When orthorhombic V4Mo3W (space group No. 69) is calculated with r2SCAN+rVV10, the unit cell volume is 459.1 Å³, the number of formula units Z is 4 and the volume per atom is 14.35 Å³.